Task: estimate the a learned potential, harmonic, at constant volume, on a structure that the potential relaxed and DFT didn't result for CuMg2SbS4 in R3m, No. 160.
Answer: constant-volume heat capacity C_V at 298 K (MLIP, harmonic approximation) 184.0 J/(mol K)

Q: What does PET-OMAD, harmonic (on a structure that the potential relaxed and DFT didn't) give for KAgTe in P4/nmm, No. 129 (element: Ag)?
A: The first phononic band gap edge ratio from a machine-learned interatomic potential (upper/lower, 1 when there is no gap) is 1, the zero-point energy from a machine-learned potential is 16.3 meV per atom, the S_vib (298 K, MLIP) is 149.4 J/(mol K), the constant-volume heat capacity C_V at 298 K (MLIP, harmonic approximation) is 73.5 J/(mol K), the silver phonon band centre from a machine-learned interatomic potential is 62 cm^-1 and the 1D u_rms (Ag, 298 K, ML potential) is 0.205 Å.

Task: estimate the GGA-PBEsol result for CdZnO2 in P3m1, No. 156.
Answer: min. optical phonon freq. at Γ (imag. as negative) 62.73 cm^-1, linear CTE α_avg (300 K) 2.496 ppm/°C, basal-plane linear expansion coefficient α_⊥ at 300 K 5.697 ppm/°C, linear thermal expansivity along c at 300 K -3.908 ppm/°C, Grüneisen γ(300 K) 0.346 and C_p at 300 K 83.44 J/(mol K)

Q: What does PET-OMAD-S (machine-learned potential) give for TaMo2 in I4/mmm, No. 139?
A: The absolute entropy at 298.15 K is 92.43 J/(mol K).

Task: estimate the r²SCAN, harmonic, at constant volume result for cubic perovskite CsCaF3 in Pm-3m.
Answer: harmonic heat capacity at 298 K by r2SCAN 114.0 J/(mol K)

Task: estimate the a learned potential, harmonic, at constant volume, on a structure that the potential relaxed and DFT didn't result for sodium tetrafluoroaluminate (NaAlF4) in Pnma, No. 62.
Answer: constant-volume heat capacity C_V at 298 K (MLIP, harmonic approximation) 118.2 J/(mol K)

Task: estimate the GGA-PBE result for rock-salt MgSe in Fm-3m.
Answer: linear CTE α_avg (300 K) 18.51 ppm/°C, Grüneisen γ(300 K) 1.801, C_p at 300 K 48.70 J/(mol K) and absolute entropy at 298.15 K 68.14 J/(mol K)
In experiments on it, the heat capacity is 47.98 J/(mol K) (rock salt, 298 K) and the standard entropy is 62.76 J/(mol K) (rock salt, 298 K).

Q: What does GGA-PBE give for B2 NiAl in Pm-3m?
A: The linear CTE α_avg (300 K) is 12.82 ppm/°C, the Grüneisen γ(300 K) is 1.970, the C_p at 300 K is 46.48 J/(mol K) and the absolute entropy at 298.15 K is 53.56 J/(mol K).
As measured, it has a linear thermal expansion coefficient of 15.1 10⁻⁶/K (B2 (CsCl type)), a heat capacity of 10.984 cal/(mol K) (298 K) and a standard entropy of 54.1 J/(mol K) (cubic, 298 K).

Task: estimate the GGA-PBEsol result for half-Heusler MgAuSn in F-43m.
Answer: min. optical phonon freq. at Γ (imag. as negative) 132.9 cm^-1, linear CTE α_avg (300 K) 14.06 ppm/°C, Grüneisen γ(300 K) 1.806, C_p at 300 K 74.07 J/(mol K) and absolute entropy at 298.15 K 117.51 J/(mol K)

Task: estimate the PBEsol, quasi-harmonic to first order, at constant pressure result for DyBO3 in R-3c.
Answer: constant-pressure heat capacity at 300 K calculated with PBEsol 83.5 J/(mol K)

Q: What does PET-OMAD, quasi-harmonic to first order, at constant pressure (on a structure that the potential relaxed and DFT didn't) give for Ca2AuSb in Fm-3m, No. 225?
A: The MLIP-predicted specific heat at constant pressure at 300 K is 101.6 J/(mol K).

Task: estimate the a learned potential, harmonic, on a structure that the potential relaxed and DFT didn't result for Heusler Pd2HfAl in Fm-3m.
Answer: first phononic band gap edge ratio from a machine-learned interatomic potential (upper/lower, 1 when there is no gap) 1.51, zero-point energy from a machine-learned potential 25.3 meV per atom and S_vib (298 K, MLIP) 162.0 J/(mol K)

Q: What does PBEsol, harmonic give for LiVN2 in Pna21?
A: The PBEsol first phonon gap edge ratio (upper/lower, 1 if gapless) is 1.02, the harmonic ZPVE at the GGA-PBEsol level is 79.2 meV per atom, the PBEsol vibrational entropy S_vib at 298 K is 61.2 J/(mol K) and the constant-volume heat capacity at 298 K (PBEsol, harmonic approximation) is 70.0 J/(mol K).

Task: estimate the PET-OMAD-S (machine-learned potential) result for rock-salt yttrium monosulfide (YS) in Fm-3m, No. 225.
Answer: linear CTE α_avg (300 K) 11.41 ppm/°C, Grüneisen γ(300 K) 1.768, C_p at 300 K 46.42 J/(mol K) and absolute entropy at 298.15 K 59.54 J/(mol K)

Q: What does GGA-PBEsol give for zinc-blende SiGe in F-43m?
A: The linear CTE α_avg (300 K) is 4.349 ppm/°C, the Grüneisen γ(300 K) is 0.628, the C_p at 300 K is 43.22 J/(mol K) and the absolute entropy at 298.15 K is 51.14 J/(mol K).

Task: estimate the PBEsol, quasi-harmonic to first order, at constant pressure result for Sc2Pt5In4 in P3m1, No. 156.
Answer: constant-pressure heat capacity at 300 K calculated with PBEsol 277 J/(mol K)